| crystal | symmetry | theory | remark | result |
|---|---|---|---|---|
| ilmenite-type ZnGeO3 | - | rigid-ion Morse (force field) | - | conventional cell volume (hexagonal axes, 30 atoms) 291.8 Å³ |
| HfYSr2O6 | P2_1/c | r²SCAN | - | conventional cell volume 293.4 Å³; number of atoms in the cell 20 |
| Sc2MgSe | R-3m | r²SCAN | - | unit-cell volume (hexagonal axes, 12 atoms) 276.1 Å³ |
| RbInS2 | R-3m | WC | - | cell volume (hexagonal axes) 301.7 Å³; number of atoms in the cell 12 |
| TiGa3AlO8 | Cm | GGA-PBEsol | - | conventional cell volume (26 atoms) 283.4 Å³ |
| TiHf3N4 | Pmm2 | r²SCAN | - | conventional cell volume (8 atoms) 88.55 Å³; volume per atom 11.07 Å³ |
| PtY | P6_3/mmc | BEEF-vdW | - | unit cell volume (4 atoms) 96.76 Å³; volume per atom 24.19 Å³ |
| Al2Pt4RuMn | R-3m | GGA-PBEsol | doubtful | unit cell volume (hexagonal axes, 24 atoms) 347.1 Å³; volume per atom 14.46 Å³ |